DFT-HSE06 predicts that barium thorium sulfide (BaThS3) [Cmcm] has a cell volume V of 576.8 Å³, a number of formula units Z of 4 and a volume per atom of 28.84 Å³.
PET-OMAD-S (machine-learned potential) predicts that LiBS2 [R3m] has a cell volume V (hexagonal axes, 12 atoms) of 178.3 Å³.
PET-MAD-S 1.6+D3(BJ) (machine-learned potential) gives C14H4Cl6N4 [P-1] a cell volume V of 385.4 Å³ and a number of formula units Z of 1.
DFT-r2SCAN gives the Hf-Zr-Zn compound HfZr4Zn [P4/mmm] a cell volume V (6 atoms) of 129.7 Å³.